At the r2SCAN+rVV10 level, AgSi3As5 (C2221) shows a magnetic moment per formula unit of 0.00 μB. According to r²SCAN, Ti8B16H (P-6m2, no. 187) has a total spin moment of 0.00 μB/formula unit. At the r2SCAN+rVV10 level, Cu16Hg7IrSi8Te24S8 (Cm, no. 8) shows a total magnetic moment per formula unit of 0.00 μB. According to rMS-RPBEl, Ag4CoAl5 (P4/mmm, no. 123) (remark: another spin order may be lower) has a total magnetic moment of 0.81 μB per formula unit. At the r²SCAN level, brucite magnesium hydroxide (P-3m1, no. 164) shows a magnetic moment per formula unit of 0.00 μB. At the HSE level, ZnVO3 (P-1) shows a magnetic moment of 1.0 μB per formula unit. According to r²SCAN, Nb4Rh17Te4 (Amm2, no. 38) has a total spin moment of 0.00 μB per formula unit. At the r²SCAN level, BaPbO3 (Imma) shows a magnetic moment of 0.00 μB per formula unit.